Hg3Zn2S5 in R3m / DFT (r2SCAN) / enthalpy of formation -0.5 eV/atom